1. monoclinic Cd3In3P3Se2S (Cm), at 1 GPa: PBEsol volume 25.7 Å³ per atom
2. triclinic C14H22N8O12 (P-1): r2SCAN+rVV10 nearest neighbours (H–N) 1.05 Å, nearest neighbours (C–H) 1.08 Å, nearest neighbours (O–N) 1.23 Å, nearest neighbours (C–C) 1.38 Å
3. C9H12ClCuN5O6 (P-1): r2SCAN+rVV10 nearest neighbours (Cu–O) 1.93 Å
4. In5Al3As4Sb4 (R3m): HSE06 theoretical smallest direct gap 0.159 eV
5. SrCo2GeAs (I4mm): r2SCAN resistivity times mean free path along worst axis 23.0 ×10⁻¹⁶ Ω m²
6. amorphous As38S62: r2SCAN+rVV10 (remark: a learned potential made the glass; this method failed its lab check; its conductivities tend to be low) Allen-Feldman thermal conductivity at 300 K 0.192 W/(m K), thermal diffusivity at 300 K 0.136 mm²/s
7. orthorhombic Mg2RhIrSn4 (Amm2): r2SCAN bulk modulus 101 GPa
8. tetragonal Ti2Cu2WRu3 (P4mm): PBEsol formation energy -0.08 eV per atom
9. CaMgGa (P-62m): r2SCAN phonon energy below which half of the resistivity at 77 K lies 12 meV
10. Y3MnAlS7 (P63): r2SCAN field gradient Vzz (Al) -0.28 ×10²¹ V/m², field gradient's asymmetry (Al) 0.00, quadrupole coupling size (Al) 0.994 MHz, highest NQR line (Al) 0.298 MHz
11. spinel nickel orthogermanate, +3% uniaxial strain along [110]: PBEsol+U magnetic moment 0.57 μB per atom
12. Ce3AlS6 (Cmc21): HSE06 theoretical band gap 2.75 eV
13. tetragonal Ta4NiGa (P4/mcc): r2SCAN interband ε2 (0.5 eV) 60, interband ε2 (0.75 eV) 45, interband ε2 (1 eV) 41, interband ε2 (1.25 eV) 32, interband ε2 (1.5 eV) 30, interband ε2 (2 eV) 29
14. monoclinic TaWSi4 (C2/m): r2SCAN reflectance (450 nm) 49 %, reflectance (550 nm) 50 %, reflectance (633 nm) 43 %, reflectance (650 nm) 42 %
15. cubic SrNbS3 (Pm-3m): HSE06 density of states within about 0.2 eV of the Fermi level 0.225 states/eV per atom
16. orthorhombic CaNiZn2 (Cmcm): r2SCAN states at the Fermi level per eV per atom of its element (Ca 3d) 0.49, states at the Fermi level per eV per atom of its element (Ni 3d) 0.50, states at the Fermi level per eV per atom of its element (Zn 3d) 0.009
17. monoclinic Sr2Se3 (C2/c): r2SCAN+rVV10 field gradient Vzz (Sr) -4.77 ×10²¹ V/m², field gradient's asymmetry (Sr) 0.81, quadrupole coupling size (Sr) 35.1 MHz, highest NQR line (Sr) 5.53 MHz
18. monoclinic SO2 (sulfurous anhydride) (P21): DD-r2SCANH theoretical band gap 7.42 eV
19. triclinic VP2O7 (P-1): r2SCAN+U energy above hull 0.0 meV/atom, density 2.97 g/cm³
20. rhombohedral Rb4NaPa3Te8 (R-3m): r2SCAN+rVV10 band centre from the valence band top (filled shells, Te 5s) -11.15 eV, electrons per atom (filled shells, Te 5p) 4.7, band centre from the valence band top (filled shells, Te 5p) -2.78 eV
21. tetragonal Y3Sc2Mg (P4/mmm): r2SCAN unscreened plasma energy of free electrons 2.27 eV, least unscreened plasma energy over polarisations 1.67 eV, lowest plasmon 12.11 eV, sunlight absorbed by an opaque piece 45 %, daylight through a 10 nm film 29 %, width of hyperbolic range 0.00 eV
22. rhombohedral LuSc(BO3)2 (R-3): r2SCAN theoretical least direct gap 5.03 eV
23. orthorhombic Y2CoGe3 (Pmm2): r2SCAN resistivity times mean free path along worst axis 85.3 ×10⁻¹⁶ Ω m²
24. monoclinic Ag2CrF7 (C2/c): r2SCAN+U hole mass (at 12° from a) 1.7 m_e, hole mass (along b) 5.5 m_e, hole mass (at 12° from the normal to the ab plane) 7.0 m_e
25. CsGaS2-mC16 (C2/c): r2SCAN+rVV10 rms displacement along one axis at 298 K (Cs) 0.170 Å, rms displacement along one axis at 298 K (Ga) 0.130 Å, rms displacement along one axis at 298 K (S) 0.146 Å
26. (101)-oriented tetragonal Cu4O3 surface (I41/amd): r2SCAN (remark: may be polar) surface energy 0.93 J/m²
27. amorphous Si0.49C0.4N0.11 (2.800 g/cm3): r2SCAN+rVV10 (remark: a learned potential made the glass) Cahill-Pohl minimum thermal conductivity at 300 K 1.6 W/(m K), Cahill-Pohl minimum thermal conductivity at high temperature 2.5 W/(m K), longitudinal speed of sound 10.3 km/s, transverse speed of sound 6.56 km/s
28. tetragonal ZrCrB (P4/nmm): r2SCAN interband ε2 (3 eV) 18, interband ε2 (5 eV) 9.4
29. MgTiRhAl (F-43m): r2SCAN theoretical least direct gap 1.50 eV
30. monoclinic ZrPdSi3 (P2/m): PET-OMat-S (machine-learned potential) volume 16.7 Å³ per atom
31. monoclinic WTaMoRu5 (Cm): r2SCAN longitudinal speed of sound in a polycrystal 5.709 km/s, transverse speed of sound in a polycrystal 2.891 km/s, elastic Debye temperature 394.6 K
32. tetragonal BaZn2Ga2 (P4/nmm): r2SCAN (remark: metallic, and in good metals electrons carry most of the heat) bulk over shear modulus 1.54, longitudinal sound speed 3.99 km/s, transverse sound speed 2.35 km/s, mean sound speed 2.61 km/s, Debye temperature 277 K, minimum lattice thermal conductivity 0.62 W/(m K)